* Ca2ZnTeO6 (space group R-3): r²SCAN energy above hull 62 meV/atom, cohesive energy 4.71 eV/atom, density 5.17 g/cm³, formation energy with spin-orbit coupling -2.207 eV/atom
* Fe2AlCl8 (space group C2/m): r2SCAN+U+rVV10 energy above hull 133 meV/atom, density 2.56 g/cm³
* C10H5Ag2N3O4 (space group Cc): r2SCAN+rVV10 energy above hull 222 meV/atom, cohesive energy 5.31 eV/atom, density 2.90 g/cm³
* ordered In1.5Ga0.5O3 (space group Ia-3): r²SCAN energy above hull 39 meV/atom, cohesive energy 4.58 eV/atom, density 6.91 g/cm³